Simulation summary

Compound, Space group, System, Functional, Remark, Result
As1 S2 Sb2, C2/m, -, r²SCAN+rVV10 and r²SCAN, -, orientationally averaged clamped-ion permittivity 14.55
hafnium titanate, I41md, "+3.6% strain along [001], no Poisson relaxation", DD-PBE0+SOC, -, computed E_g (direct) 4.076 eV
La3 Pt7 Si4, C2/m, -, r²SCAN, -, DOS at the Fermi level 0.32 per eV per atom
carlfriesite (CaTe3O8), -, -, r²SCAN, -, vibrational frequency with the highest IR intensity 586 cm⁻¹; I_IR of the strongest band 1326 km/mol; total IR intensity 11332 km/mol; highest LO frequency of the IR-active modes 762 cm⁻¹
strontium monogermanide, Cmcm, -, r²SCAN, -, elastic constant C44 27.5 GPa; elastic constant C55 36.0 GPa; elastic constant C66 31.0 GPa
Ga7 Pt3, Im-3m, "neutral Ga vacancy, Wyckoff position 12d at (0.25, 0, 0.5), in the Ga-rich limit", r²SCAN, -, ΔE_f 1.38 eV
EuIn2P2, P63/mmc, -, r²SCAN+rVV10, -, mean Bader basin volume V_Bader of Eu 19.8 Å³; mean Bader basin volume V_Bader of In 24.8 Å³; mean Bader basin volume V_Bader of P 28.4 Å³
Mg1 O9 P3, Cc, -, r²SCAN and HSE06, signs depend on the cell's orientation, e11 component of the piezoelectric stress tensor -0.34 C m⁻²; e12 component of the piezoelectric stress tensor -0.48 C m⁻²; e13 component of the piezoelectric stress tensor -0.11 C m⁻²; e15 component of the piezoelectric stress tensor 0.11 C m⁻²; e24 component of the piezoelectric stress tensor 0.03 C m⁻²; e26 component of the piezoelectric stress tensor 0.05 C m⁻²
Ca1 Ga9 Ir2, P6/mmm, -, r²SCAN, -, optical reflectivity R at 450 nm 59 %; optical reflectivity R at 550 nm 60 %; optical reflectivity R at 633 nm 58 %; optical reflectivity R at 650 nm 57 %
InSe2, Cmcm, -, r²SCAN, -, interband ε_2 at 3 eV 12; interband ε_2 at 5 eV 9.1
ZnTeO4, P2/c, -, r²SCAN shifted to the HSE06 gap, -, RI (long-wavelength limit) 2.01; ε_∞ 4.04; refractive index n (λ = 589 nm) 2.07; birefringence Δn at long wavelengths 0.070; optical birefringence at 589 nm 0.073; V-number 23
sodium hexachloroniobate, P21/c, -, r²SCAN+rVV10 shifted to the HSE06 gap, -, threshold energy for direct absorption of 1 per micrometer 3.49 eV; computed absorption onset energy minus bandgap 0.09 eV; threshold energy for direct absorption of 10 per micrometer 3.67 eV; direct-transition absorption coefficient α(589 nm) 0.00 per μm; maximum theoretical PV efficiency for a 0.5-micrometer-thick absorber (direct absorption only) 1.3 %
"film of cubic SnTe(110) on tetragonal Cs2HgO2(001), lattice match 2", -, -, r²SCAN+rVV10 with HSE06 band edges, -, ΔE_v (film relative to the substrate) 2.32 eV; ΔE_c (film relative to the substrate) -0.835 eV
Ag6 Ga3 Mg2, P-1, -, r²SCAN, -, Ag–Ga nearest-neighbor distance 2.63 Å; Mg–Ag nearest-neighbor distance 2.84 Å
Ag1 La3 Se7 Sn1, P63, T/K = 300, r²SCAN+rVV10, -, κ_L along a in a single 100 nm grain 0.76 W m-1 K-1; b-axis lattice thermal conductivity of a single 100 nm grain 0.76 W m-1 K-1; lattice thermal conductivity κ_L of an individual 100 nm crystallite along the c axis 1.1 W m-1 K-1
Eu1 P2 Rh2(101) surface, I4/mmm, terminated by P over Rh, r²SCAN, -, vacuum work function 4.62 eV